Calculated properties

- Ti5SnGa2O2 (Amm2, no. 38): PBEsol+DMFT Sommerfeld constant 16.23 mJ/(mol K²)
- NbHfC (P3m1, no. 156): PBEsol+DMFT Sommerfeld constant 8.469 mJ/(mol K²)
- MnV3S8 (P63mc, no. 186): r²SCAN 50 K vibrational entropy 18 J/(mol K), 100 K vibrational entropy 78 J/(mol K), 200 K vibrational entropy 208 J/(mol K), 298 K vibrational entropy 308 J/(mol K), 600 K vibrational entropy 505 J/(mol K), 1000 K vibrational entropy 655 J/(mol K)
- Zr3SiO8 (I-42m, no. 121): r2SCAN, harmonic, at constant volume harmonic vibrational heat capacity at 298 K calculated with r2SCAN 211 J/(mol K)
- Zr2Pd9Bi (P4/mmm, no. 123): r²SCAN distance to the convex hull 9 meV atom⁻¹, cohesive energy (E_coh) 4.85 eV atom⁻¹, total density of states (TDOS) at E_F 0.32 per eV per atom, γ_band 9.0 mJ/(mol K²), volumetric mass density 11.37 g/cm³, formation enthalpy with spin-orbit coupling -0.622 eV atom⁻¹
- LaRhGa4Ge2 (P4/mmm): r2SCAN, harmonic edge wavenumber ratio ν_high/ν_low for the first gap in the r2SCAN lattice vibration spectrum (1 in the absence of a gap) 1.15, zero-point energy (r2SCAN) 26.1 meV atom⁻¹, vibrational contribution to the entropy at 298 K using the r²SCAN functional 304.0 J/(mol K)
- Ti4MoNi (P4/mmm, no. 123): r²SCAN distance to the convex hull 68 meV atom⁻¹, cohesive energy (E_coh) 4.95 eV atom⁻¹, total density of states (TDOS) at E_F 1.37 per eV per atom, γ_band 19.32 mJ/(mol K²), volumetric mass density 6.25 g/cm³
- CaMg3Pt2 (C2/m, no. 12): r²SCAN distance to the convex hull 77 meV atom⁻¹, cohesive energy (E_coh) 3.82 eV atom⁻¹, total density of states (TDOS) at E_F 0.36 per eV per atom, γ_band 5.10 mJ/(mol K²), volumetric mass density 6.75 g/cm³, formation enthalpy with spin-orbit coupling -0.696 eV atom⁻¹
- glassy Ga20Ge44Se36: r2SCAN+rVV10 (remark: a learned potential made the glass) S_vib(300 K) 4.47 k_B per atom, zero-point vibrational energy (ZPVE) 28.9 meV atom⁻¹
- NiTh5Se4 (I4/m, no. 87): r2SCAN+rVV10 distance to the convex hull 0.0 meV atom⁻¹, cohesive energy (E_coh) 6.24 eV atom⁻¹, total density of states (TDOS) at E_F 0.65 per eV per atom, γ_band 15.2 mJ/(mol K²), volumetric mass density 9.83 g/cm³, formation enthalpy with spin-orbit coupling -1.491 eV atom⁻¹
- Cs6InAs3 (P21/m, no. 11): r2SCAN+rVV10 50 K vibrational entropy 140 J/(mol K), 100 K vibrational entropy 279 J/(mol K), 200 K vibrational entropy 441 J/(mol K), 298 K vibrational entropy 538 J/(mol K), 600 K vibrational entropy 711 J/(mol K), 1000 K vibrational entropy 838 J/(mol K)
- Ti3CuN (Cmcm): r²SCAN distance to the convex hull 0.0 meV atom⁻¹, cohesive energy (E_coh) 5.49 eV atom⁻¹, total density of states (TDOS) at E_F 0.74 per eV per atom, γ_band 8.70 mJ/(mol K²), volumetric mass density 5.63 g/cm³